formula & space group & system & theory & result & lab value \\
\hline
Sc$_3$ZnGa$_3$ & C2/m & - & DFT-r2SCAN & ΔE$_{hull}$ 25 meV/atom; cohesive energy per atom 3.78 eV atom⁻¹; total DOS at the Fermi energy 0.48 per eV per atom; bare Sommerfeld coefficient 7.98 mJ/(mol K²); ρ 5.16 g cm⁻³ & - \\
Mg$_2$NiIr$_3$Si$_4$ & P$\bar{4}$m2 & - & DFT-r2SCAN & ΔE$_{hull}$ 54 meV/atom; cohesive energy per atom 5.47 eV atom⁻¹; total DOS at the Fermi energy 0.37 per eV per atom; bare Sommerfeld coefficient 8.8 mJ/(mol K²); ρ 8.74 g cm⁻³; energy of formation including the spin-orbit interaction -0.646 eV atom⁻¹ & - \\
ZrAuAl & P$\bar{6}$2m & - & DFT-r2SCAN & ΔE$_{hull}$ 0.0 meV/atom; cohesive energy per atom 4.93 eV atom⁻¹; total DOS at the Fermi energy 0.28 per eV per atom; bare Sommerfeld coefficient 1.95 mJ/(mol K²); ρ 9.40 g cm⁻³; energy of formation including the spin-orbit interaction -0.740 eV atom⁻¹ & - \\
Co$_3$CuInSb & P3m1 & - & PBEsol+DMFT & electronic specific-heat coefficient γ 29.670 mJ/(mol K²) & - \\
Nb3Ru4Cu & I4/mmm & - & DFT-r2SCAN & ΔE$_{hull}$ 0.0 meV/atom; cohesive energy per atom 6.32 eV atom⁻¹; total DOS at the Fermi energy 0.26 per eV per atom; bare Sommerfeld coefficient 4.88 mJ/(mol K²); ρ 10.32 g cm⁻³ & - \\
Zr$_2$AgC & R$\bar{3}$m & - & DFT-r2SCAN & ΔE$_{hull}$ 73 meV/atom; cohesive energy per atom 5.98 eV atom⁻¹; total DOS at the Fermi energy 0.61 per eV per atom; bare Sommerfeld coefficient 5.76 mJ/(mol K²); ρ 7.21 g cm⁻³ & - \\
Bi$_2$(SeO$_4$)(TeO$_3$)$_2$ & C2/c & - & DFT-r2SCAN & vibrational contribution to the entropy at 50 K 56 J/(mol K); vibrational contribution to the entropy at 100 K 140 J/(mol K); vibrational contribution to the entropy at 200 K 279 J/(mol K); vibrational contribution to the entropy at 298 K 387 J/(mol K); vibrational contribution to the entropy at 600 K 612 J/(mol K); vibrational contribution to the entropy at 1000 K 795 J/(mol K) & - \\
BaSrAg$_2$Se$_2$F$_2$ & P4mm & - & DFT-r2SCAN & vibrational contribution to the entropy at 50 K 52.8 J/(mol K); vibrational contribution to the entropy at 100 K 133.6 J/(mol K); vibrational contribution to the entropy at 200 K 248.0 J/(mol K); vibrational contribution to the entropy at 298 K 323.2 J/(mol K); vibrational contribution to the entropy at 600 K 459.2 J/(mol K); vibrational contribution to the entropy at 1000 K 560.0 J/(mol K) & - \\
OsRu3Se8 & R-3 & - & DFT-PBEsol & average linear thermal expansion coefficient at 300 K 6.760 ppm/°C; thermodynamic Grüneisen parameter γ$_{th}$ at 300 K 1.538; isobaric heat capacity at 300 K 276.8 J/(mol K); S_298.15 325.1 J/(mol K) & - \\
sodium bismuth titanate (NaBiTi2O6) & R3 & - & r²SCAN, quasi-harmonic to first order, at constant pressure, with the electrons' part, if any & heat capacity at constant pressure at 300 K (r2SCAN) 200 J/(mol K) & - \\
NbRhZn & Imm2 & - & DFT-r2SCAN & ΔE$_{hull}$ 90 meV/atom; cohesive energy per atom 4.82 eV atom⁻¹; total DOS at the Fermi energy 0.52 per eV per atom; bare Sommerfeld coefficient 3.69 mJ/(mol K²); ρ 9.65 g cm⁻³ & - \\
Ta$_3$NbFe$_4$Co$_4$Ga$_4$ & P$\bar{4}$3m & P = 6 GPa & PBEsol+DMFT & electronic specific-heat coefficient γ 88.48 mJ/(mol K²) & - \\
K$_2$Sc$_2$SnS$_6$ & C2/m & - & r²SCAN+rVV10 & C$_v$(50 K) 60 J/(mol K); C$_v$(100 K) 148 J/(mol K); C$_v$(200 K) 228 J/(mol K); C$_v$(298 K) 252 J/(mol K); C$_v$(600 K) 268 J/(mol K); C$_v$(1000 K) 272 J/(mol K) & - \\
Bi2O3 & P-421c & - & DFT-r2SCAN & vibrational contribution to the entropy at 50 K 23.0 J/(mol K); vibrational contribution to the entropy at 100 K 56.5 J/(mol K); vibrational contribution to the entropy at 200 K 110.0 J/(mol K); vibrational contribution to the entropy at 298 K 149.5 J/(mol K); vibrational contribution to the entropy at 600 K 229.5 J/(mol K); vibrational contribution to the entropy at 1000 K 291.0 J/(mol K) & Bi2O3 (P21/c): standard entropy 151.6 J/(mol K) (298 K) \\
Sr$_7$H$_{12}$Cl$_2$ & P$\bar{6}$ & - & DFT-r2SCAN & vibrational contribution to the entropy at 50 K 42 J/(mol K); vibrational contribution to the entropy at 100 K 134 J/(mol K); vibrational contribution to the entropy at 200 K 277 J/(mol K); vibrational contribution to the entropy at 298 K 388 J/(mol K); vibrational contribution to the entropy at 600 K 653 J/(mol K); vibrational contribution to the entropy at 1000 K 892 J/(mol K) & - \\
Nd2Ti2O5S2 & I4/mmm & - & DFT-r2SCAN & vibrational contribution to the entropy at 50 K 15 J/(mol K); vibrational contribution to the entropy at 100 K 60 J/(mol K); vibrational contribution to the entropy at 200 K 161 J/(mol K); vibrational contribution to the entropy at 298 K 243 J/(mol K); vibrational contribution to the entropy at 600 K 415 J/(mol K); vibrational contribution to the entropy at 1000 K 550 J/(mol K) & - \\